| Crystal | Symmetry | Functional | Remark | Result |
|---|---|---|---|---|
| CaSc2PdPt | Cmcm | DFT (PBEsol) | - | unit cell volume 439.6 Å³; number of formula units Z 4 |
| Zr2MoSi2 | P4/mbm | DFT (r2SCAN) | - | unit-cell volume (10 atoms) 171.3 Å³; volume per atom 17.13 Å³ |
| Nb2CN | R-3m | DFT (PBEsol) | - | volume of the unit cell (hexagonal axes, Z = 3) 129.4 Å³; volume per atom 10.79 Å³ |
| BiAlS2 | P3m1 | r2SCAN+rVV10 | - | conventional cell volume 85.04 Å³; number of formula units Z 1; volume per atom 21.26 Å³ |
| zircon-type YCrO4 | - | r2SCAN0 | - | conventional cell volume 310.3 Å³; number of atoms in the cell 24; volume per atom 12.93 Å³ |
| KPbCuCl6 | C2 | r2SCAN+rVV10 | - | unit cell volume (Z = 2) 511.4 Å³ |
| Ba2IrPtO6 | Fm-3m | DFT (PBEsol) | not the ground state | volume of the unit cell (40 atoms) 530.5 Å³ |
| In3Au | Fm-3m | PET-OMAD-S (machine-learned potential) | - | volume of the unit cell 364.9 Å³; number of atoms in the cell 16 |
| tetragonal PbO | - | rev-vdW-DF2 | - | conventional cell volume (4 atoms) 81.96 Å³ |
| hcp Sc | P63/mmc | PET-MAD-S 1.6 (machine-learned potential) | - | cell volume V (2 atoms) 50.46 Å³; volume per atom 25.23 Å³ |
| Mg4ZnO5 | I4/m | r2SCAN+rVV10 | - | volume of the conventional unit cell 186.2 Å³; number of formula units Z 2 |
| W2MoSi6 | C2/m | CHGNet 0.3.0 (machine-learned potential) | - | conventional cell volume 245.6 Å³; number of atoms in the cell 18 |
| Fe3CoNi2Sn6 | Cmmm | DFT (PBE) | - | conventional cell volume (24 atoms) 428.5 Å³; volume per atom 17.85 Å³ |
| HgPb3Se2Te2 | Cmmm | DFT (r2SCAN) | - | conventional cell volume (16 atoms) 494.8 Å³; volume per atom 30.92 Å³ |
| Ga4O | P-43m | rev-vdW-DF2 | - | unit cell volume 89.43 Å³; number of formula units Z 1 |
| Co2PtNi2Al5 | Amm2 | PET-OMat-S (machine-learned potential) | - | unit cell volume 249.9 Å³; number of atoms in the cell 20; volume per atom 12.50 Å³ |
| YCo3Ir2 | P6/mmm | MACE-MPA-0 (machine-learned potential) | - | unit-cell volume (6 atoms) 92.75 Å³; volume per atom 15.46 Å³ |
| Ge2Si5C | Pmm2 | DFT (r2SCAN) | - | cell volume (Z = 1) 144.1 Å³ |
| Au3In2Bi | C2/m | DFT (PBEsol) | - | conventional cell volume (12 atoms) 260.6 Å³; volume per atom 21.72 Å³ |
| Cu2CdSnTe4 | I-42m | r2SCAN+rVV10 | - | unit cell volume 475.6 Å³; number of atoms in the cell 16 |
| BaPtSi3 | I4mm | DFT (r2SCAN) | - | unit cell volume (10 atoms) 197.3 Å³ |
| C6H12S2 | P-1 | PET-OMAD-S+D3(BJ) (machine-learned potential) | doubtful: it relaxed to a cell whose proportions differ from the given one's by over 8% | unit cell volume 377.9 Å³; number of formula units Z 2 |
| MoAs | P63/mmc | DFT (r2SCAN) | - | cell volume (4 atoms) 64.67 Å³; volume per atom 16.17 Å³ |
| B2AsSb | P-4m2 | DFT (PBE) | - | volume of the unit cell 64.14 Å³; number of atoms in the cell 4; volume per atom 16.04 Å³ |